Computed values

Within r²SCAN, Ti2RuPdSb2 (I-42d) is found to have a dimensionless Fröhlich coupling strength for electrons of 0.427, an electron polaron stabilization energy of 14 meV, a polaron mass for electrons of 1.5 m0, a Fröhlich electron-phonon coupling parameter for holes of 0.375, an E_bind of the hole polaron of 12 meV and a hole-polaron mass m_pol of 1.1 m0.
calcium ferrite-type magnesium aluminate (Pnma) was studied in r²SCAN, where its dimensionless Fröhlich coupling strength for electrons equals 2.05, its electron polaron stabilization energy equals 184 meV, its polaron mass for electrons equals 0.58 m0 and its average longitudinal optical (LO) phonon energy equals 87 meV.
Within r²SCAN, hexagonal terbium hydroxide is found to have a dimensionless Fröhlich coupling strength for electrons of 2.92, an electron polaron stabilization energy of 184 meV, a polaron mass for electrons of 1.1 m0, a Fröhlich electron-phonon coupling parameter for holes of 4.31, an E_bind of the hole polaron of 275 meV and an average longitudinal optical (LO) phonon energy of 61 meV.
Within r²SCAN, lead arsenite (PbAs2O4) (P21/c) is found to have a dimensionless Fröhlich coupling strength for electrons of 2.78, an electron polaron stabilization energy of 126 meV, a polaron mass for electrons of 1.6 m0, a Fröhlich electron-phonon coupling parameter for holes of 3.49, an E_bind of the hole polaron of 172 meV and an average longitudinal optical (LO) phonon energy of 45 meV.
cesium heptafluoroxenate (CsXeF7) (P213) was studied in r²SCAN, where its dimensionless Fröhlich coupling strength for electrons equals 37.9 and its average longitudinal optical (LO) phonon energy equals 26 meV.
Ba2H3Br (P-3m1) was studied in r²SCAN, where its dimensionless Fröhlich coupling strength for electrons equals 1.82, its electron polaron stabilization energy equals 130 meV, its polaron mass for electrons equals 0.79 m0, its Fröhlich electron-phonon coupling parameter for holes equals 1.88, its E_bind of the hole polaron equals 128 meV and its hole-polaron mass m_pol equals 0.76 m0.
Ba2TeSe2 (I4/mmm) was studied in r2SCAN+rVV10 and r2SCAN, where its dimensionless Fröhlich coupling strength for electrons equals 1.76, its electron polaron stabilization energy equals 36 meV, its polaron mass for electrons equals 0.58 m0, its Fröhlich electron-phonon coupling parameter for holes equals 2.12, its E_bind of the hole polaron equals 45 meV and its hole-polaron mass m_pol equals 1.1 m0.
BaSeS (Cmcm) was studied in r2SCAN+rVV10 and r2SCAN, where its dimensionless Fröhlich coupling strength for electrons equals 1.98, its electron polaron stabilization energy equals 45 meV, its polaron mass for electrons equals 0.85 m0, its Fröhlich electron-phonon coupling parameter for holes equals 2.33, its E_bind of the hole polaron equals 53 meV and its hole-polaron mass m_pol equals 1.1 m0.
Within r2SCAN+rVV10 and r2SCAN, NbS2F2 (P-1) is found to have a dimensionless Fröhlich coupling strength for electrons of 1.74, an electron polaron stabilization energy of 101 meV, a Fröhlich electron-phonon coupling parameter for holes of 2.50, an E_bind of the hole polaron of 145 meV and an average longitudinal optical (LO) phonon energy of 56 meV.
Within r²SCAN, Mg3Al2N4 (C2/c) is found to have a dimensionless Fröhlich coupling strength for electrons of 1.17, an electron polaron stabilization energy of 88 meV, a polaron mass for electrons of 0.37 m0 and an average longitudinal optical (LO) phonon energy of 74 meV.
Within r2SCAN+rVV10 and r2SCAN, tellurium dioxide (TeO2) (P-1) is found to have a dimensionless Fröhlich coupling strength for electrons of 2.09, an electron polaron stabilization energy of 127 meV, a polaron mass for electrons of 1.1 m0, a Fröhlich electron-phonon coupling parameter for holes of 3.58 and an E_bind of the hole polaron of 221 meV.